Simulation summary

## LaMg3 (100) on top of monoclinic BiVO4 (010)
r²SCAN+rVV10 with HSE06 band edges results
remark: this method failed a lab check: a barrier's change between two metals on one substrate
hole barrier height: 3.07 eV